Formula & Symmetry & Method & Remark & Result \\
\hline
triclinic O11 Sn4 Sr4 & P1 & HSE06+SOC & - & intrinsic Seebeck coefficient along the direction of highest electrical conductivity at 900 K -32 uV/K; intrinsic S at T = 900 K along the principal axis with the second-largest σ 105 uV/K; undoped Seebeck coefficient along the third-best conducting direction at 900 K -784 uV/K \\
wurtzite CdS & P63mc & r2SCAN+SOC & - & S_undoped(900 K) -683 uV/K \\
trigonal bismuth iodide (BiI3) & P-31m & r2SCAN+SOC & The undoped crystal's own electrons and holes change the coefficient by 10 μV/K or more up to 10¹⁸ per cm³ at 900 K, and the second set's often at heavier doping and lower temperature too. Those values hang on the gap, and on giving electrons and holes the same relaxation time. r2SCAN usually makes a gap too narrow. HSE06 gives these bands a gap of 1.53 eV & S_undoped(900 K) -508 uV/K \\
trigonal As2 Mg2 Sr1 & P-3m1 & HSE06+SOC & - & S_undoped(900 K) -367 uV/K \\